## Pb5Sb2OTe in P4/mmm
DFT-LDA results
conventional cell volume (9 atoms): 258.1 Å³

## Pt2PdCoGe2Si2 in I4mm
DFT (PBEsol) results
conventional cell volume: 226.1 Å³
number of formula units Z: 2
volume per atom: 14.13 Å³

## Ru2HfSb2 in I4/mmm
hybrid DFT (HSE06) results
conventional cell volume (Z = 2): 194.5 Å³

## Al2Ga3In3Sb8 in R3m
DFT (r2SCAN) results
conventional cell volume (hexagonal axes): 1505 Å³
number of atoms in the cell: 48

## CoTa2O6 in C2/m
DFT (PBEsol) results
conventional cell volume: 216.1 Å³
number of atoms in the cell: 18
volume per atom: 12.01 Å³

## ZnPt2CaSi in P4/nmm
r²SCAN+D3(BJ) results
conventional cell volume (Z = 2): 175.2 Å³
volume per atom: 17.52 Å³

## InIrS in Pmn21
DFT (r2SCAN) results
conventional cell volume: 332.3 Å³
number of formula units Z: 6

## In3Al2BAs6 in P3m1
MACE-MPA-0 (machine-learned potential) results
conventional cell volume (Z = 1): 298.5 Å³

## CuTe2I in P2_1/c
r²SCAN+rVV10 results
conventional cell volume: 504.0 Å³
number of formula units Z: 4
volume per atom: 31.50 Å³

## Zn3Hg2MgSe6 in Pmm2
DFT (PBEsol) results
conventional cell volume: 300.9 Å³
number of atoms in the cell: 12
volume per atom: 25.08 Å³

## magnesium tin nitride in R-3m
DFT (PBEsol) results
conventional cell volume (hexagonal axes, Z = 3): 134.7 Å³

## TcNbB3 in Cmcm
DFT (r2SCAN) results
conventional cell volume: 190.2 Å³
number of formula units Z: 4

## ZnCsAs in P-6m2
LAK results
conventional cell volume: 96.59 Å³
number of formula units Z: 1

## CrCoRbF6 in C2/m
r²SCAN+U results
conventional cell volume (36 atoms): 546.1 Å³

## ZnCu2RhY4 in R-3m
DFT (r2SCAN) results
conventional cell volume (hexagonal axes, 24 atoms): 504.2 Å³

## ScBi3Se4Te2 in Cm
r²SCAN+D3(BJ) results
conventional cell volume (20 atoms): 600.1 Å³

## Ta2ZrC3 in P-3m1
DFT (r2SCAN) results
conventional cell volume: 140.8 Å³
number of atoms in the cell: 12

## manganese selenophosphate in R-3
BEEF-vdW results
conventional cell volume (hexagonal axes, 30 atoms): 780.3 Å³
volume per atom: 26.01 Å³

## TiGe2 in P6222
PET-MAD-S 1.6 (machine-learned potential) results
conventional cell volume: 142.2 Å³
number of formula units Z: 3

## Nb2AgC in P63/mmc
DFT-LDA results
conventional cell volume (Z = 2): 114.9 Å³

## In2Sc2LaN5 in Imm2
PET-OMat-S (machine-learned potential) results
conventional cell volume: 271.1 Å³
number of atoms in the cell: 20

## SnCdAg2Se2S2 in Pm
DFT (r2SCAN) results
conventional cell volume: 211.1 Å³
number of formula units Z: 1

## CaIn2O4 in I4/mmm
DFT (r2SCAN) results
conventional cell volume: 183.2 Å³
number of atoms in the cell: 14

## In2S3 in R-3c
DFT (r2SCAN) results
conventional cell volume (hexagonal axes, Z = 6): 669.0 Å³
volume per atom: 22.30 Å³

## InGeTe3 in P-31m
optB88-vdW results
conventional cell volume (10 atoms): 327.6 Å³
volume per atom: 32.76 Å³

## strontium yttrate in Fd-3m
r²SCAN+U results
conventional cell volume (Z = 8): 935.2 Å³
volume per atom: 16.70 Å³

## Nb3Te2Se4 in P1
HSE06+D3(BJ) results
conventional cell volume (9 atoms): 194.9 Å³
volume per atom: 21.66 Å³

## RbSiF5 in P21
r²SCAN+rVV10 results
conventional cell volume: 388.1 Å³
number of atoms in the cell: 28

## HgNaSb in P6_3/mmc
DFT (PBEsol) results
conventional cell volume: 171.0 Å³
number of atoms in the cell: 6

## Zn4HgSSe4 in R3m
CAM-B3LYP results
conventional cell volume (hexagonal axes, 30 atoms): 711.6 Å³

## TlRbS in R3m
PET-OMAD-S (machine-learned potential) results
conventional cell volume (hexagonal axes, 9 atoms): 297.6 Å³

## NbRb2Br2I4 in C2/m
vdW-DF-cx results
conventional cell volume: 662.0 Å³
number of formula units Z: 2